First-principles data

When tetragonal Pd2Ta5 [I4/mmm] is calculated with EAM (force field), the elastic constant C44 is 82.21 GPa and the Poisson's ratio (Voigt–Reuss–Hill average) is 0.357.